Simulation summary

Within HSE06+D3, In2MgSe2S2 in R-3m, No. 166 is found to have a formation energy from the elements of -0.95 eV per atom.

Within hybrid DFT (HSE06), PuSrO4 in C2/m, No. 12 is found to have an ε_inf of 6.05, a refractive index n of 2.46, an optical anisotropy Δn of 0.636, a below-bandgap Fresnel reflectance of 0.178 and an optical polarizability of 12.2 Å³ per formula unit.

Ge5Se6 in C2/m, No. 12 was studied in DFT (r2SCAN), where its stiffness coefficient c46 equals 5.1 GPa.

ScYC3N6 in Cm, No. 8 was studied in hybrid DFT (HSE06), where its theoretical minimum vertical band gap equals 3.484 eV and its median optical excitation energy equals 7.835 eV.

LaLiOS in P4/nmm, No. 129 was studied in DFT (r2SCAN), where its S 3p orbital occupancy per atom equals 5.1 and its band center ε_3p − E_VBM of occupied S states equals -1.19 eV.

Within DFT (r2SCAN), PbZr3O(010) surface in Cmcm, No. 63 (terminated by a half-occupied layer of Pb over 2 Zr) is found to have a shift of the outer Pb atoms toward the vacuum, relative to the slab midplane of 0.13 Å.

Ga2MgGeN4 in Pmn21, No. 31 was studied in DFT (r2SCAN), where its calculated density equals 5.26 g/cm3, its E_compound − E_competing phases equals 4 meV atom⁻¹ and its crystal binding energy relative to isolated atoms equals 4.49 eV per atom.

MgY2Te4 in C2/m, No. 12 was studied in r2SCAN + SOC (remark: The undoped crystal's own electrons and holes change the coefficient by 10 μV/K or more up to 10¹⁸ per cm³ at 900 K, and the second set's often at heavier doping and lower temperature too. Those values hang on the gap, and on giving electrons and holes the same relaxation time. r2SCAN usually makes a gap too narrow. HSE06 gives these bands a gap of 1.25 eV), where its intrinsic electron or hole concentration at 600 K equals 4.7e+15 per cm³ and its intrinsic electron or hole concentration at 900 K equals 2.6e+17 per cm³.

CaPdZn2 in Pnma was studied in DFT (r2SCAN), where its ⟨V_Bader⟩(Ca) equals 14.3 Å³, its ⟨V_Bader⟩(Pd) equals 23.7 Å³ and its ⟨V_Bader⟩(Zn) equals 19.0 Å³.

PuNaBr4 in C2/m, No. 12 was studied in r2SCAN+rVV10, where its Vzz(Na) equals 0.43 ×10²¹ V/m², its asymmetry parameter of the electric field gradient at Na equals 0.44, its Na quadrupolar coupling magnitude equals 1.09 MHz and its position of the highest-frequency peak in the sodium NQR spectrum equals 0.562 MHz.

MgSnB2O6 in R-3, No. 148 (temp. 300 K) was studied in DFT (r2SCAN), where its κ_lat (a axis) equals 18 W/m-K, its LTC along the b-axis equals 18 W/m-K and its κL along c equals 12 W/m-K.

RhInTe2 in R-3m, No. 166 was studied in hybrid DFT (HSE06), where its N(E) within ~0.2 eV of EF equals 0.450 states/eV per atom and its average band velocity magnitude at EF equals 5.717 10⁵ m/s.

Cu2UP2O10 in C2/m, No. 12 (under biaxial strain of +2% in the (010) plane) was studied in SevenNet-0 (machine-learned potential), where its atomic volume equals 14.0 Å^3/atom.

K2InGaSb2 in Cm was studied in LAK, where its formation energy from the elements equals -0.46 eV per atom.

Within DFT (r2SCAN), NiY2Sb2 in P63/mmc, No. 194 is found to have an avg. Bader charge (Y) of 1.73 e, an avg. Bader charge (Ni) of -0.61 e and an avg. Bader charge (Sb) of -1.42 e.

ordered Hf0.5Zr0.5Pt3 in P63/mmc, No. 194 was studied in DFT (r2SCAN), where its ε1 at 633 nm equals 18 and its imaginary dielectric function ε2(633 nm) equals 30.